Calculated properties

Within PET-OMat-S (machine-learned potential), monoclinic Hf2Ti4AuSb (space group Pm, No. 6) (remark: without LO-TO splitting) is found to have a highest-frequency Γ mode without LO–TO splitting of 292 cm^-1.
Within r2SCAN+U+rVV10, trigonal Rb3LiMn2Cl8 (space group P-3m1, No. 164) is found to have an electron DOS effective mass of 0.67 m₀, a conduction band effective density of states N_c at 300 K of 1.4e+19 cm^-3, an energy separation to the next conduction band of the same spin of 0.22 eV, an effective mass of holes of 2.8 m₀, a m_dh* of 4.8 m₀ and an effective density of states for holes at T = 300 K of 2.6e+20 cm^-3.
Within DFT (r2SCAN), cubic MnCoIrAl (space group F-43m, No. 216) is found to have a formation energy per atom of -0.59 eV atom⁻¹.
orthorhombic FeNi5Pt6 (space group Cmmm, No. 65) was studied in DFT (r2SCAN), where its absolute local spin moment on Fe including SOC equals 3.39 Bohr magnetons, its absolute local spin moment on Ni including SOC equals 0.94 Bohr magnetons, its absolute local spin moment on Pt including SOC equals 0.37 Bohr magnetons and its net spin magnetisation including spin-orbit coupling equals 9.79 μB per formula unit.
Experiment gives CoF3 (R-3c) a refractive index of 1.726 (at 589 nm, greatest principal value). CoF3 (space group I4/mcm) was studied in r2SCAN+U and HSE06 (remark: has imaginary modes), where its electronic contribution to the dielectric constant equals 2.73, its refractive index equals 1.65, its birefringence equals 0.032, its sub-gap reflectivity R equals 0.061, its electronic dipole polarizability equals 4.83 Å³ per formula unit and its frequency of the highest polar LO mode equals 706 cm^-1.
Mg3Ag3Zn2 (space group Immm) was studied in DFT (r2SCAN), where its ρλ along the worst axis equals 11.7 ×10⁻¹⁶ Ω m².
La on Ba's site in BaCa(CO3)2 (space group P21/m) was studied in r2SCAN with HSE06 band edges, where its zero-phonon line for hole capture in charge state -1 equals 4.39 eV, its relaxation energy for hole capture in charge state -1 equals 2.71 eV, its avg. phonon energy (h⁺ capture at q = -1) equals 72 meV, its classical activation energy for non-radiative capture of a hole by the defect with charge -1 equals 0.26 eV, its peak emission energy E_em for hole capture at charge -1 (if radiative) equals 1.68 eV and its emission FWHM at 300 K for hole capture in charge state -1 equals 1.11 eV.
Within DFT (r2SCAN), orthorhombic Ba2CuF6 (space group Cmce, No. 64) is found to have a pressure coefficient dω/dp of the highest optical phonon of 3.8 cm-1/GPa, a mode Grüneisen parameter γ of the highest optical phonon of 0.44, a minimum mode Grüneisen parameter for frequencies at or above 50 cm-1 of -0.3 and a B of 60 GPa.
Within r2SCAN+rVV10, hexagonal BaLa3S4 (space group P63/mmc, No. 194) is found to have a S 3p-band center vs. E_F (occupied states) of -4.40 eV.
tetragonal Ba3NiO5 (space group I4/mcm, No. 140) was studied in r2SCAN+U, where its volume dependence of the magnetic moment, ∂ln m/∂ln V equals 0.07 and its B equals 78.6 GPa.
H in an interstitial position in chalcopyrite ZnGeAs2 was studied in r2SCAN with HSE06 band edges, where its charge-state transition level (-1/+1) referenced to the VBM equals 0.74 eV and its charge-state transition level (-1/+1) under the CBM equals 0.29 eV.
monoclinic Sc3Cu4Zn2 (space group C2/m, No. 12) was studied in DFT (r2SCAN), where its bare Drude plasma energy equals 3.79 eV, its lowest principal unscreened plasma frequency equals 2.91 eV, its energy of the lowest plasmon mode equals 12.97 eV, its −ε′/ε″ (633 nm) equals 0.54, its solar absorptance of an opaque sample equals 37 % and its T_vis of a 10 nm film equals 36 %.